DFT results

ZnH2Se2O8 (space group P21/c) / DFT (r2SCAN) / one-dimensional rms displacement of Zn atoms at 298 K: 0.111 Å / one-dimensional rms displacement of H atoms at 298 K: 0.185 Å / one-dimensional rms displacement of Se atoms at 298 K: 0.103 Å / one-dimensional rms displacement of O atoms at 298 K: 0.136 Å
Ag2HgGeS4 (space group I-42m) / DFT (r2SCAN) / one-dimensional rms displacement of Ag atoms at 298 K: 0.206 Å / one-dimensional rms displacement of Hg atoms at 298 K: 0.180 Å / one-dimensional rms displacement of Ge atoms at 298 K: 0.104 Å / one-dimensional rms displacement of S atoms at 298 K: 0.136 Å